First-principles data

r2SCAN+rVV10 run on HgBe2Te3 in Imm2 finished: volume of the unit cell = 309.8 Å³, number of atoms in the cell = 12
PBEsol run on monoclinic Ge₂BiSb₃Se₈ in #6 finished: unit cell volume (14 atoms) = 368.3 Å³, volume per atom = 26.31 Å³
r2SCAN run on orthorhombic Ti₂SiGe in #47 finished: volume of the unit cell = 61.14 Å³, number of atoms in the cell = 4
r2SCAN run on orthorhombic AgCu₂Al₂In₂ in #38 finished: cell volume V (28 atoms) = 484.1 Å³
PET-OMAD-S (machine-learned potential) run on tetragonal LaRh₂Si₂N in #139 finished: cell volume V (Z = 2) = 186.6 Å³, volume per atom = 15.55 Å³
r2SCAN run on rhombohedral BiZnO₃ in #146 finished: unit cell volume (hexagonal axes, Z = 6) = 380.4 Å³
WC run on trigonal Ga₃P₂As in #156 finished: unit-cell volume (6 atoms) = 128.2 Å³
PET-MAD-S 1.6 (machine-learned potential) run on tetragonal MgSO₄ (magnesium sulfate) in #82 finished: volume of the conventional unit cell (12 atoms) = 201.1 Å³
r2SCAN run on hexagonal CsPt in #194 finished: unit-cell volume (4 atoms) = 147.3 Å³
LDA run on monoclinic Sc₂InGa₄AlAs₈ in #6 finished: unit cell volume = 387.1 Å³, number of formula units Z = 1, volume per atom = 24.19 Å³
PET-OMat-S (machine-learned potential) run on MgZnO2 in Pmc21 finished: unit cell volume = 98.46 Å³, number of formula units Z = 2
r2SCAN0 run on tetragonal MgCu₂SiSe₄ in #121 finished: unit cell volume (16 atoms) = 349.2 Å³, volume per atom = 21.83 Å³
r2SCAN run on rhombohedral Ti₂AlO in #166 finished: unit cell volume (hexagonal axes) = 155.0 Å³, number of formula units Z = 3, volume per atom = 12.92 Å³
HSEsol+SOC run on La3In2 in Immm finished: volume of the conventional unit cell = 310.3 Å³, number of atoms in the cell = 10
PBE run on orthorhombic Ho₂CrNi₂Si₅ in #72 finished: unit-cell volume (Z = 4) = 605.2 Å³
SevenNet-l3i5 (machine-learned potential) run on monoclinic ScAlO₃ (scandium aluminate) in #15 finished: conventional cell volume = 194.0 Å³, number of atoms in the cell = 20
r2SCAN+rVV10 run on monoclinic NaCuBr₄ in #14 finished: unit-cell volume = 320.8 Å³, number of formula units Z = 2
r2SCAN+U run on tetragonal Cs₃MnBr₅ in #140 finished: unit cell volume (36 atoms) = 1458 Å³
r2SCAN run on orthorhombic CaPtGa in #62 finished: unit cell volume = 237.6 Å³, number of atoms in the cell = 12
r2SCAN+rVV10 run on rhombohedral K₂YInCl₆ in #146 finished: unit cell volume (hexagonal axes, Z = 3) = 964.8 Å³
rigid-ion Morse (force field) run on orthorhombic MgZn₃O₄ in #38 finished: conventional cell volume = 196.1 Å³, number of formula units Z = 2
rVV10 run on monoclinic C₂H₄Sb₄ in #14 finished: cell volume V = 739.9 Å³, number of atoms in the cell = 40
PBEsol run on tetragonal InMnP in #129 finished: cell volume = 92.61 Å³, number of formula units Z = 2, volume per atom = 15.44 Å³
SevenNet-l3i5 (machine-learned potential) run on rhombohedral PbZn₄Se₃Te₂ in #160 finished: cell volume V (hexagonal axes) = 853.8 Å³, number of atoms in the cell = 30
HSEsol run on tetragonal LaAu₂Si₂ in #139 finished: cell volume = 189.8 Å³, number of formula units Z = 2, volume per atom = 18.98 Å³
rVV10 run on monoclinic Ta₄Se₃S₅ in #8 finished: unit cell volume = 505.5 Å³, number of formula units Z = 2
r2SCAN run on hexagonal Ba₄SrAl₅Ge in #187 finished: unit cell volume = 336.9 Å³, number of formula units Z = 1
r2SCAN run on TaIr3Pd2 in P4mm finished: cell volume = 178.3 Å³, number of atoms in the cell = 12
r2SCAN+U run on vanadium dioxide(M) finished: unit-cell volume = 118.6 Å³, number of formula units Z = 4, volume per atom = 9.880 Å³
r2SCAN run on trigonal SnSi₂ in #156 finished: conventional cell volume (6 atoms) = 148.3 Å³
PBE run on orthorhombic NaB₃O₅ (sodium triborate) in #43 finished: volume of the unit cell (Z = 8) = 1007 Å³
r2SCAN run on orthorhombic Zr₅TiO₂ in #25 finished: unit cell volume = 136.3 Å³, number of formula units Z = 1